First-principles data

| compound | space group | theory | result |
|---|---|---|---|
| reidite-type hafnium(IV) silicate | - | DFT (PBEsol) | cell volume V 232.0 Å³; number of atoms in the cell 24; volume per atom 9.665 Å³ |
| Mg2SnPBr3 | P-3m1 | r²SCAN+rVV10 | cell volume V 1040 Å³; number of atoms in the cell 42 |
| rhombohedral Cd2Zn2SeTe3 | R3m | PET-OMAD-S (machine-learned potential) | cell volume V (hexagonal axes) 709.3 Å³; number of atoms in the cell 24 |
| cubic aluminium antimonide | F-43m | WC | cell volume V (Z = 4) 233.3 Å³ |
| scheelite-type lead(II) tungstate | - | PET-OMAD-S (machine-learned potential) | cell volume V 356.3 Å³; number of atoms in the cell 24 |
| monoclinic ZnAl2B2ON4 | P21 | r2SCAN meta-GGA | cell volume V (80 atoms) 782.4 Å³ |
| trigonal CdZnS2 | P3m1 | DFT (PBE) | cell volume V 91.86 Å³; number of formula units Z 1 |
| rhombohedral Li5Zn2N3 | R3m | r2SCAN meta-GGA | cell volume V (hexagonal axes, Z = 3) 337.5 Å³ |
| trigonal Cd6Hg2Se5Te3 | P3m1 | GAM | cell volume V 550.9 Å³; number of formula units Z 1; volume per atom 34.43 Å³ |
| triclinic C10H9IN2O | P-1 | HSE06+D3 | cell volume V (Z = 2) 507.0 Å³ |
| orthorhombic Na4Au2CTe | Amm2 | DFT (PBEsol) | cell volume V 377.0 Å³; number of formula units Z 2 |
| monoclinic LiSc2OsO6 | P21/c | DFT (PBEsol) | cell volume V (20 atoms) 208.2 Å³ |
| trigonal AlInWO6 | P312 | SevenNet-0+D3(BJ) (machine-learned potential) | cell volume V (Z = 1) 97.10 Å³; volume per atom 10.79 Å³ |
| hexagonal MoPtCu | P-6m2 | SCAN+rVV10 | cell volume V (Z = 1) 41.04 Å³ |
| θ-dinickel silicide | P63/mmc | DFT (PBEsol) | cell volume V (6 atoms) 63.74 Å³; volume per atom 10.62 Å³ |
| triclinic Lu4Zr3O12 | P-1 | r2SCAN meta-GGA | cell volume V 243.6 Å³; number of atoms in the cell 19 |